Calculated properties

CaBe2Ge2-type Pd₂SrSb₂(103) surface by r2SCAN -> E_vac − EF 3.93 eV
InSe [#58] by the study of doping limits (r2SCAN+rVV10, against HSE06's band edges) -> p-type dopability limit above the valence band edge -0.16 eV, n-type dopability limit below the conduction-band minimum (CBM) -0.48 eV, lower of the n-type and p-type doping limits -0.48 eV
amorphous hafnium-silicon-oxygen (16.7 at.% Hf, 16.7 at.% Si and 66.7 at.% O), Mo(Si) center, ⟨…⟩ over sites by HSE06 (remark: this method failed its lab check; a learned potential made the glass) -> effective correlation energy U for charge state +1 1.01 eV, effective correlation energy U for charge state 0 1.07 eV
SnHgMg₂Se₄ [#25] by PBEsol (remark: without LO-TO splitting) -> highest phonon wavenumber at q = 0 (without LO–TO splitting) 218 cm⁻¹
Bi₃InAg₄Sr₂ [#115] by r2SCAN+rVV10 -> wavelength at the reflectance minimum 460 nm, minimum reflectance of the dip 40 %
Li12Mg3Si4 [I-43d] by r2SCAN -> K0 39 GPa
HgYCsSe₃ [#63] by rev-vdW-DF2 -> formation enthalpy -1.27 eV per atom
ScSbSe [#129] by r2SCAN -> absolute value of the nuclear quadrupole coupling constant of antimony 377 MHz, highest Sb NQR frequency 113 MHz, Se-site Vzz -2.16 ×10²¹ V/m², asymmetry parameter η of the Se EFG tensor 0.00